Task: estimate the r2SCAN+rVV10 result for K10Se4S (No. 87).
Answer: V/N 36 Å³/atom